Computed values

- NbVS4 (space group Pmma): r2SCAN+rVV10 unit cell volume (Z = 4) 452.4 Å³
- KLaIn2I5Cl (space group P1): DFT (LDA) unit cell volume 413.6 Å³, number of formula units Z 1
- Sr2Rh2Si (space group C2/c): DFT-r2SCAN unit cell volume (Z = 4) 452.8 Å³
- AcNi2As2 (space group I4/mmm): DFT-r2SCAN unit cell volume 186.9 Å³, number of formula units Z 2